Calculated properties

compound; space group; case; method; result
BaYZn3GaO7; P63mc; electrons; r²SCAN with spin–orbit coupling; "Seebeck coefficient S at room temperature and doping concentration 1e+18 cm⁻³ -353 μV K⁻¹; Seebeck coefficient S at room temperature and doping concentration 1e+19 cm⁻³ -169 μV K⁻¹; Seebeck coefficient S at room temperature and doping concentration 1e+20 cm⁻³ -46 μV K⁻¹"
monoclinic V3WMo; C2/m; -; r2SCAN; "hyperbolic bandwidth 0.00 eV; interband ε_2 averaged over 800–2500 nm 43"